Calculated properties

r2SCAN+rVV10 predicts that SbSe4Sn (C2/m, monoclinic) has a bare Drude plasma energy of 2.75 eV, a smallest principal Drude plasma energy ħω_p of 1.87 eV, a lowest plasmon energy of 0.83 eV, an interband absorption edge of 0.95 eV, a width of the transparent region above the plasmon frequency of 0.12 eV and a fraction of incident sunlight absorbed by an opaque specimen of 67 %.
r2SCAN with HSE06 band edges gives the point defect P_Ga in ordered Ga0.875Al0.125P (F-43m, cubic) (at (0, 0, 0), Wyckoff 4a) an ε(2+/+) − E_v of 0.95 eV, an E_c − ε(2+/+) of 1.32 eV, an ε(+/0) − E_v of 1.30 eV, an E_c − ε(+/0) of 0.97 eV, an ε(0/−) − E_v of 1.95 eV and an E_c − ε(0/−) of 0.32 eV.
Experimentally, Mg3As2 (cubic, Ia-3) has a band gap of 2.6 eV. HSE06 hybrid DFT predicts that beta-Mg3As2 (P-3m1) has a calculated minimum direct band gap of 1.75 eV.
r2SCAN meta-GGA predicts that Ag5S6Sr2Y (C2/m, monoclinic) has an Ag phonon band center of 78 cm^-1, a Sr phonon band center of 106 cm^-1, an Y phonon band center of 136 cm^-1 and a S phonon band center of 217 cm^-1.
r2SCAN+rVV10 predicts that Ba2AlCrTe5 (Cmc21) has a magnitude of the Cr spin magnetic moment with spin-orbit coupling of 3.29 Bohr magnetons.
HSEsol gives Ca3CdZrTi3O12 (P2) a cell volume per atom of 11 Å³ per atom.
r2SCAN+rVV10 with HSE06 band edges gives face-centered cubic Au(111)/monoclinic MgWO4(010) (remark: this method failed a lab check: a barrier's change between two metals on one substrate) an E_c − E_F at the interface of 1.76 eV and an E_F − E_v at the interface of 3.05 eV.
r2SCAN meta-GGA gives Ta5W (Cmmm, orthorhombic) a hyperbolic window width of 0.00 eV and a mean imaginary dielectric constant ε₂ due to interband transitions at wavelengths of 800 to 2500 nm of 27.
HSE06 hybrid DFT predicts that Br6Rb2Ta (Fm-3m, cubic) has a largest unsigned sphere-projected magnetic moment among tantalum sites of 0.62 Bohr magnetons.
PET-MAD-S 1.6 (machine-learned potential) predicts that La3Sb2Te (P63/mmc) (remark: without LO-TO splitting) has a highest optical phonon frequency at Γ of 139 cm^-1.
DFT (PBEsol) predicts that BaSrCu4 (Immm) has a wavenumber of the lowest-lying optical phonon at the Brillouin zone centre (negative if imaginary) of 56.47 cm^-1.
r2SCAN+rVV10 gives CsLiTcBr6 (P312) an EFG tensor eigenvalue V_zz for Br of 32.8 ×10²¹ V/m², an EFG asymmetry (Br) of 0.14, an abs(C_Q) for Br of 245 MHz and a highest zero-field quadrupole resonance frequency of the Br nuclei of 123 MHz.
r2SCAN+rVV10 predicts that Br8NaSbSr2 (P2/m, monoclinic) has an average electron effective mass of 0.96 mₑ.
r2SCAN+U gives mottramite (lead copper vanadate hydroxide) a distance between the nearest oxygen and hydrogen atoms of 0.98 angstrom, a distance between the nearest vanadium and oxygen atoms of 1.68 angstrom, a distance between the nearest copper and oxygen atoms of 1.94 angstrom and a distance between the nearest lead and oxygen atoms of 2.47 angstrom.
r2SCAN meta-GGA predicts that Ag2SnF6 (P21/c) has an elastic constant C11 of 28.3 GPa, an elastic constant C12 of 20.2 GPa, an elastic constant C13 of 14.8 GPa, an elastic constant C22 of 26.0 GPa, an elastic constant C23 of 16.7 GPa and an elastic constant C33 of 20.8 GPa.
r2SCAN+U+rVV10 gives KV2Br8 (C2/m) a ⟨V_Bader⟩(K) of 23.2 Å^3, a ⟨V_Bader⟩(V) of 11.3 Å^3 and a ⟨V_Bader⟩(Br) of 40.9 Å^3.
r2SCAN meta-GGA gives PaCu4Al2 (I4/mmm) a reflectance at a wavelength of 450 nm of 49 %, a reflectance at a wavelength of 550 nm of 58 %, a reflectance at a wavelength of 633 nm of 58 % and a reflectance at a wavelength of 650 nm of 58 %.
r2SCAN+rVV10 gives ICl5 (iodine pentachloride) (Pm, monoclinic) a wavelength of the reflectance dip of 410 nm and a reflectance at the local minimum of the reflection spectrum of 15 %.
r2SCAN+rVV10 shifted to the HSE06 gap gives BiK2Li4Sb (Pmm2, orthorhombic) a calculated absorption threshold measured from the band-gap energy of 0.56 eV, a threshold energy for direct absorption of 10 per micrometer of 2.44 eV, an α_dir(589 nm) of 3.5 per μm and a photovoltaic efficiency limit of a 0.5 μm film from direct optical transitions of 23.1 %.
r2SCAN meta-GGA gives AlCFe3 (R-3m, rhombohedral) a Fe phonon band center of 219 cm^-1, an Al phonon band center of 243 cm^-1 and a C phonon band center of 668 cm^-1.
r2SCAN meta-GGA gives LaNNiZn (P4/nmm, tetragonal) a ⟨V_Bader⟩(La) of 20.1 Å^3, a ⟨V_Bader⟩(Ni) of 14.7 Å^3, a ⟨V_Bader⟩(Zn) of 15.0 Å^3 and a ⟨V_Bader⟩(N) of 14.6 Å^3.
r2SCAN meta-GGA predicts that MnSbSn (Fmmm, orthorhombic) has a ΔH_f of 0.0 eV atom⁻¹.
r2SCAN+rVV10 gives AcBi2Na3Te6 (C2/m, monoclinic) a Bi 6s electron count per atom (filled states) of 2.0, an occupied Bi 6s band center relative to the valence band maximum of -10.13 eV, a Bi 6p electron count per atom (filled states) of 2.5, an Ac 6d electron count per atom (filled states) of 1.9, an Ac 5f electron count per atom (filled states) of 0.4 and an occupied Ac 5f band center relative to the valence band maximum of -2.52 eV.
r2SCAN meta-GGA gives CaPtZn (Cmcm, orthorhombic) an EFG tensor eigenvalue V_zz for Ca of -2.53 ×10²¹ V/m², an EFG asymmetry (Ca) of 0.82, an abs(C_Q) for Ca of 2.50 MHz, a highest zero-field quadrupole resonance frequency of the Ca nuclei of 0.497 MHz, an EFG tensor eigenvalue V_zz for Zn of 9.06 ×10²¹ V/m² and an EFG asymmetry (Zn) of 0.27.
r2SCAN meta-GGA predicts that VMo2Cr3 (Cmmm) has a magnetization of 0.11 T and a spin polarisation P(E_F) of -31 %.
r2SCAN meta-GGA predicts that Ga2Mg2Se5 (P-3m1, trigonal) has an electronic dielectric permittivity ε_el (r2SCAN meta-GGA) of 6.26.
HSE06 hybrid DFT gives a chemically disordered alloy of Zn0.891Cd0.109S (F-43m, cubic) a calculated SOC-corrected band gap of 3.14 eV and a calculated bowing constant of the band gap of 0.75 eV.
r2SCAN meta-GGA predicts that AlC4Ti3 (Pm-3m, cubic) has an EFG tensor eigenvalue V_zz for Ti of -1.45 ×10²¹ V/m², an EFG asymmetry (Ti) of 0.00, an abs(C_Q) for Ti of 8.66 MHz, a highest zero-field quadrupole resonance frequency of the Ti nuclei of 1.86 MHz and an EFG tensor eigenvalue V_zz for Al of 0.00 ×10²¹ V/m².
HSE06 hybrid DFT predicts that CHf2N2Nb (Imm2, orthorhombic) has a density of states within about 0.2 eV of the Fermi energy of 0.247 states/eV per atom.
G₀W₀@HSE06 gives F5FeLi2 (C2/c, monoclinic) a spin-conserving E_g^dir (G0W0/HSE06) of 8.05 eV, a CBM exchange splitting (G0W0, HSE06 starting point) of 0.00 eV, a G₀W₀(HSE06) fundamental gap of 8.05 eV and an exchange splitting of the valence band maximum from G0W0 on top of HSE06 of 0.00 eV.
r2SCAN meta-GGA gives Si0.57Sc0.23Y0.2OxNy glass (N/(N+O) = 0.29) (remark: a learned potential made the glass) an energy of formation per atom of -2.689 eV atom⁻¹.
r2SCAN meta-GGA predicts that AlAu8Sc2 (Immm, orthorhombic) has a density of electronic states at ε_F of 0.28 per eV per atom.